1. Sr2GeO4 [Ama2, #40]: r²SCAN mean on site force constant (Sr) 117 N/m, mean on site force constant (Ge) 589 N/m, mean on site force constant (O) 204 N/m
2. aluminum chromium vanadium oxide (AlCrV2O6) [R3, #146]: r²SCAN+U mean on site force constant (Al) 278 N/m, mean on site force constant (Cr) 343 N/m, mean on site force constant (V) 312 N/m, mean on site force constant (O) 232 N/m
3. calcium zinc molybdenum oxide (Ca2ZnMoO6) [R3, #146]: r²SCAN mean on site force constant (Ca) 118 N/m, mean on site force constant (Zn) 138 N/m, mean on site force constant (Mo) 569 N/m, mean on site force constant (O) 194 N/m
4. calcium molybdenum fluoride (CaMoF5) [C2/c, #15]: r²SCAN+U mean on site force constant (Ca) 139 N/m, mean on site force constant (Mo) 450 N/m, mean on site force constant (F) 117 N/m
5. cubic Mg3B7O13Br: r²SCAN mean on site force constant (Mg) 147 N/m, mean on site force constant (B) 541 N/m, mean on site force constant (O) 431 N/m, mean on site force constant (Br) 43 N/m
6. Na2AgP2O7 [C2/c, #15]: r²SCAN mean on site force constant (Na) 55 N/m, mean on site force constant (Ag) 205 N/m, mean on site force constant (P) 975 N/m, mean on site force constant (O) 344 N/m
7. dysprosium nickel gallium sulfide (Dy3NiGaS7) [P63, #173]: r²SCAN mean on site force constant (Dy) 121 N/m, mean on site force constant (Ni) 89 N/m, mean on site force constant (Ga) 203 N/m, mean on site force constant (S) 126 N/m
8. BaCo3O6 [C2/m]: r²SCAN+U mean on site force constant (Ba) 86 N/m, mean on site force constant (Co) 520 N/m, mean on site force constant (O) 250 N/m
9. zinc scandium indium sulfide (ZnScInS4) [Imma, #74]: r²SCAN mean on site force constant (Zn) 85 N/m, mean on site force constant (Sc) 133 N/m, mean on site force constant (In) 125 N/m, mean on site force constant (S) 123 N/m
10. barium iron indium oxide (Ba2FeInO5) [Imma, #74]: r²SCAN+U mean on site force constant (Ba) 102 N/m, mean on site force constant (Fe) 354 N/m, mean on site force constant (In) 253 N/m, mean on site force constant (O) 151 N/m
11. vanadium cobalt arsenide (VCoAs) [Pnma, #62]: r²SCAN mean on site force constant (V) 150 N/m, mean on site force constant (Co) 196 N/m, mean on site force constant (As) 249 N/m
12. C3H3F3NNaO3S [Pnma]: r²SCAN+rVV10 mean on site force constant (Na) 50 N/m, mean on site force constant (C) 829 N/m, mean on site force constant (O) 394 N/m, mean on site force constant (N) 664 N/m, mean on site force constant (H) 226 N/m, mean on site force constant (S) 1276 N/m